Calculated properties

Q: What does DFT-r2SCAN give for Mg2Rh4InGe in P4/mmm?
A: The bulk modulus is 168 GPa.

Q: What does SevenNet-0+D3(BJ) (machine-learned potential) give for Na4AlGaF10 in C2/m?
A: The volume is 12.8 Å³/atom.